monoclinic Pd3PtZn intermetallic (C2/c, no. 15); DFT (r2SCAN); optical dielectric constant (real part, 633 nm) -12; optical dielectric constant (imaginary part, 633 nm) 23
orthorhombic HfRhAu2 intermetallic (Pmmn, no. 59); DFT (r2SCAN); optical dielectric constant (real part, 633 nm) 7.4; optical dielectric constant (imaginary part, 633 nm) 18
tetragonal HfRuPt2 intermetallic (P4/mmm, no. 123); DFT (r2SCAN); optical dielectric constant (real part, 633 nm) 7.3; optical dielectric constant (imaginary part, 633 nm) 19
orthorhombic Hf4Ni3Rh intermetallic (Pmm2, no. 25); DFT (r2SCAN); optical dielectric constant (real part, 633 nm) -2.3; optical dielectric constant (imaginary part, 633 nm) 20
monoclinic Ca3Cu2Ga4 intermetallic (C2/m, no. 12); DFT (r2SCAN); optical dielectric constant (real part, 633 nm) -12; optical dielectric constant (imaginary part, 633 nm) 20
Mg6ZnAl2 (P-62m); DFT (r2SCAN); optical dielectric constant (real part, 633 nm) -33; optical dielectric constant (imaginary part, 633 nm) 25
tetragonal CaRh4Zn8 intermetallic (I4/mmm, no. 139); DFT (r2SCAN); optical dielectric constant (real part, 633 nm) -3.4; optical dielectric constant (imaginary part, 633 nm) 10
tetragonal BaAuZnGa2 intermetallic (I-4m2, no. 119); DFT (r2SCAN); optical dielectric constant (real part, 633 nm) -1.8; optical dielectric constant (imaginary part, 633 nm) 20
tetragonal La2RhIr4Ge3 (lanthanum rhodium iridium germanide) (P-4m2, no. 115); DFT (r2SCAN); optical dielectric constant (real part, 633 nm) 0.31; optical dielectric constant (imaginary part, 633 nm) 17
rhombohedral B6C (R-3m, no. 166); DFT (r2SCAN); optical dielectric constant (real part, 633 nm) 9.9; optical dielectric constant (imaginary part, 633 nm) 5.4
hexagonal Mg2Ni3In3 intermetallic (P63/mcm, no. 193); DFT (r2SCAN); optical dielectric constant (real part, 633 nm) -9.2; optical dielectric constant (imaginary part, 633 nm) 21
orthorhombic Hf7As2P2 (Imm2, no. 44); DFT (r2SCAN); optical dielectric constant (real part, 633 nm) 3.1; optical dielectric constant (imaginary part, 633 nm) 19